Q: What does PET-OMat-S (machine-learned potential) give for CoAgCu6 (space group Pmm2)?
A: The volume of the conventional unit cell (Z = 1) is 100.1 Å³.

Q: What does r2SCAN+D3(BJ)-ATM give for AlTe (space group P6_3/mmc, No. 194)?
A: The unit cell volume is 197.6 Å³ and the number of atoms in the cell is 8.

Task: estimate the SevenNet-0 (machine-learned potential) result for AuIrBa2N (space group P4/mmm, No. 123).
Answer: conventional cell volume 138.1 Å³ and number of formula units Z 1

Task: estimate the MACE-MPA-0 (machine-learned potential) result for Nb2SrBaO6 (space group Fm-3m, No. 225).
Answer: cell volume 557.4 Å³ and number of formula units Z 4

Task: estimate the DFT-r2SCAN result for In4N2PAs (space group I-42m, No. 121).
Answer: cell volume (Z = 2) 332.1 Å³

Task: estimate the HSE06+D3(BJ) result for Ti2ZrS3Se3 (space group P3m1, No. 156).
Answer: unit cell volume (Z = 1) 184.0 Å³ and volume per atom 20.45 Å³

Task: estimate the DFT-r2SCAN result for AlAsO4 (space group C2221).
Answer: cell volume V 364.1 Å³ and number of atoms in the cell 24

Q: What does DFT-r2SCAN give for Ga2AlPAs2 (space group I-4m2, No. 119)?
A: The volume of the unit cell (12 atoms) is 263.3 Å³.

Task: estimate the MACE-MPA-0 (machine-learned potential) result for rock salt KF.
Answer: cell volume 159.5 Å³ and number of formula units Z 4

Task: estimate the PET-OMat-S (machine-learned potential) result for Sn5STe4 (space group I4/mmm, No. 139).
Answer: unit cell volume 628.0 Å³ and number of atoms in the cell 20

Task: estimate the DFT-r2SCAN result for Pt4Mn2P (space group I4/mmm, No. 139).
Answer: volume of the conventional unit cell (Z = 2) 210.4 Å³ and volume per atom 15.03 Å³

Q: What does PET-OMAD-S (machine-learned potential) give for Zn2Mg2S3Se (space group R3m, No. 160)?
A: The cell volume V (hexagonal axes) is 518.2 Å³ and the number of formula units Z is 3.

Task: estimate the DFT-r2SCAN result for AlGdLi2S4 (space group I-42m, No. 121).
Answer: conventional cell volume 301.9 Å³ and number of atoms in the cell 16

Task: estimate the DFT-r2SCAN result for Pd2CuAg (space group Fm-3m).
Answer: unit cell volume (Z = 4) 236.3 Å³ and volume per atom 14.77 Å³

Q: What does DFT-PBEsol give for PbTiP2O8 (space group C2/m)?
A: The unit cell volume (24 atoms) is 314.4 Å³.

Task: estimate the r2SCAN+D3(BJ)-ATM result for SnVO4 (space group I4_1md, No. 109).
Answer: volume of the conventional unit cell 261.6 Å³, number of atoms in the cell 24 and volume per atom 10.90 Å³

Task: estimate the DFT-r2SCAN result for VTiCAs (space group P-6m2, No. 187).
Answer: unit-cell volume 99.76 Å³ and number of atoms in the cell 8

Q: What does MACE-MPA-0 (machine-learned potential) give for Mo2Ti3Nb4 (space group P-3m1, No. 164)?
A: The unit cell volume is 154.2 Å³, the number of formula units Z is 1 and the volume per atom is 17.13 Å³.

Task: estimate the DFT-r2SCAN result for ErBaP2O8 (space group P-3m1, No. 164).
Answer: unit-cell volume 189.7 Å³ and number of atoms in the cell 12

Task: estimate the DFT-r2SCAN result for VTi3 (space group Fm-3m, No. 225).
Answer: unit-cell volume 269.9 Å³ and number of atoms in the cell 16

Task: estimate the HISS result for In3NiCo2 (space group P4/mmm, No. 123) (remark: doubtful).
Answer: cell volume (Z = 1) 98.35 Å³

Q: What does DFT-HSE06 give for La2CaO4 (space group Fd-3m, No. 227)?
A: The cell volume is 1040 Å³ and the number of atoms in the cell is 56.

Q: What does DFT-PBEsol give for La2PdGe2 (space group C2/m)?
A: The volume of the conventional unit cell (20 atoms) is 474.5 Å³.

Q: What does WC give for Rb2NbI6 (space group Fm-3m)?
A: The cell volume V is 1442 Å³, the number of formula units Z is 4 and the volume per atom is 40.05 Å³.